DFT (r2SCAN) predicts that Y$_{4}$S$_{3}$ (C2/m) has a bulk resistivity times mean free path along the axis where the product is largest of 32.8 ×10⁻¹⁶ Ω m².
r²SCAN+U gives Sr6Ni2RuO12 (C2/m) a bulk resistivity times mean free path along the axis where the product is largest of 249 ×10⁻¹⁶ Ω m² and a spin polarization of the current of 100 %.
DFT (r2SCAN) predicts that IrGa (C2/m) has a bulk resistivity times mean free path along the axis where the product is largest of 13.8 ×10⁻¹⁶ Ω m².
DFT (r2SCAN) gives RuAl$_{14}$ (P4$_{2}$/mnm) a bulk resistivity times mean free path along the axis where the product is largest of 15.9 ×10⁻¹⁶ Ω m².